Compound; Space group; Theory; Result
BiHg₃Li₄; I4/mmm, No. 139; r2SCAN; "mean atoms-in-molecules (AIM) charge on Li 0.87 e; mean atoms-in-molecules (AIM) charge on Hg -0.78 e; mean atoms-in-molecules (AIM) charge on Bi -1.14 e"
ErLiS₂; R-3m, No. 166; r2SCAN; "mean atoms-in-molecules (AIM) charge on Li 0.91 e; mean atoms-in-molecules (AIM) charge on Er 1.96 e; mean atoms-in-molecules (AIM) charge on S -1.44 e"
CsScVI6; P312; r2SCAN+U+rVV10; "mean atoms-in-molecules (AIM) charge on Cs 0.85 e; mean atoms-in-molecules (AIM) charge on Sc 1.82 e; mean atoms-in-molecules (AIM) charge on V 1.24 e; mean atoms-in-molecules (AIM) charge on I -0.65 e"
Ag8Sb5As3S16; P1; r2SCAN; "mean atoms-in-molecules (AIM) charge on Ag 0.46 e; mean atoms-in-molecules (AIM) charge on Sb 1.24 e; mean atoms-in-molecules (AIM) charge on As 0.84 e; mean atoms-in-molecules (AIM) charge on S -0.77 e"
CrCa₂O₄Cl; Pbcm, No. 57; r2SCAN+U; "mean atoms-in-molecules (AIM) charge on Ca 1.64 e; mean atoms-in-molecules (AIM) charge on Cr 2.08 e; mean atoms-in-molecules (AIM) charge on Cl -0.81 e; mean atoms-in-molecules (AIM) charge on O -1.13 e"
Sc3MgZn; Cmcm; r2SCAN; "mean atoms-in-molecules (AIM) charge on Mg -0.07 e; mean atoms-in-molecules (AIM) charge on Zn -2.52 e"
C₇H₇IO; Pca2₁, No. 29; r2SCAN+rVV10; "mean atoms-in-molecules (AIM) charge on C 0.09 e; mean atoms-in-molecules (AIM) charge on H 0.06 e; mean atoms-in-molecules (AIM) charge on O -1.17 e; mean atoms-in-molecules (AIM) charge on I 0.12 e"
Sc₂SeO₆; P321, No. 150; r2SCAN; "mean atoms-in-molecules (AIM) charge on Sc 2.16 e; mean atoms-in-molecules (AIM) charge on Se 2.99 e; mean atoms-in-molecules (AIM) charge on O -1.22 e"
In₆Pd₅Rh; Cmmm, No. 65; r2SCAN; "mean atoms-in-molecules (AIM) charge on Rh -0.75 e; mean atoms-in-molecules (AIM) charge on Pd -0.61 e; mean atoms-in-molecules (AIM) charge on In 0.63 e"
LaNiPdGa; P-6m2; r2SCAN; "mean atoms-in-molecules (AIM) charge on La 1.49 e; mean atoms-in-molecules (AIM) charge on Ni -0.55 e; mean atoms-in-molecules (AIM) charge on Pd -0.94 e; mean atoms-in-molecules (AIM) charge on Ga 0.00 e"
UMn₂Li₃S₆; C2/m, No. 12; r2SCAN; "mean atoms-in-molecules (AIM) charge on Li 0.90 e; mean atoms-in-molecules (AIM) charge on Mn 1.29 e; mean atoms-in-molecules (AIM) charge on U 2.17 e; mean atoms-in-molecules (AIM) charge on S -1.24 e"
YWO4; C2; r2SCAN+U; "mean atoms-in-molecules (AIM) charge on Y 2.29 e; mean atoms-in-molecules (AIM) charge on W 2.80 e; mean atoms-in-molecules (AIM) charge on O -1.27 e"
C₉H₈O₄; P-1, No. 2; r2SCAN+rVV10; "mean atoms-in-molecules (AIM) charge on C 0.44 e; mean atoms-in-molecules (AIM) charge on H 0.10 e; mean atoms-in-molecules (AIM) charge on O -1.17 e"
Pt₄Co₅; I4/mmm, No. 139; r2SCAN; "mean atoms-in-molecules (AIM) charge on Co 0.43 e; mean atoms-in-molecules (AIM) charge on Pt -0.53 e"
GaVTiC; P-3m1, No. 164; r2SCAN; "mean atoms-in-molecules (AIM) charge on Ti 1.49 e; mean atoms-in-molecules (AIM) charge on V 1.23 e; mean atoms-in-molecules (AIM) charge on Ga -0.79 e; mean atoms-in-molecules (AIM) charge on C -1.93 e"
HgCaSrP₂; Cmc2₁, No. 36; r2SCAN+rVV10; "mean atoms-in-molecules (AIM) charge on Sr 1.45 e; mean atoms-in-molecules (AIM) charge on Ca 1.41 e; mean atoms-in-molecules (AIM) charge on Hg -0.14 e; mean atoms-in-molecules (AIM) charge on P -1.36 e"
Ni8Al2Si; C2/m; r2SCAN; "mean atoms-in-molecules (AIM) charge on Ni -0.55 e; mean atoms-in-molecules (AIM) charge on Al 2.00 e; mean atoms-in-molecules (AIM) charge on Si 0.39 e"
scheelite-type ScLiF₄; -; r2SCAN; "mean atoms-in-molecules (AIM) charge on Li 0.92 e; mean atoms-in-molecules (AIM) charge on Sc 2.28 e; mean atoms-in-molecules (AIM) charge on F -0.80 e"
Cu₆Y₂La; P6/mmm, No. 191; r2SCAN; "mean atoms-in-molecules (AIM) charge on La 1.39 e; mean atoms-in-molecules (AIM) charge on Y 1.69 e; mean atoms-in-molecules (AIM) charge on Cu -0.79 e"
Rh₅Ru; P4/mmm, No. 123; r2SCAN; "mean atoms-in-molecules (AIM) charge on Ru 0.18 e; mean atoms-in-molecules (AIM) charge on Rh -0.04 e"
C₈H₁₂Br₄Se; P-1, No. 2; r2SCAN+rVV10; "mean atoms-in-molecules (AIM) charge on C -0.03 e; mean atoms-in-molecules (AIM) charge on H 0.06 e; mean atoms-in-molecules (AIM) charge on Se 0.40 e; mean atoms-in-molecules (AIM) charge on Br -0.21 e"
PtPdIr; P3m1, No. 156; r2SCAN; "mean atoms-in-molecules (AIM) charge on Ir 0.03 e; mean atoms-in-molecules (AIM) charge on Pd 0.06 e; mean atoms-in-molecules (AIM) charge on Pt -0.10 e"
NbPd12Au3; P4/mmm; r2SCAN; "mean atoms-in-molecules (AIM) charge on Nb 1.58 e; mean atoms-in-molecules (AIM) charge on Pd -0.09 e; mean atoms-in-molecules (AIM) charge on Au -0.18 e"
Pd₂MnO₆; Pnnm, No. 58; r2SCAN; "mean atoms-in-molecules (AIM) charge on Mn 2.01 e; mean atoms-in-molecules (AIM) charge on Pd 1.59 e; mean atoms-in-molecules (AIM) charge on O -0.87 e"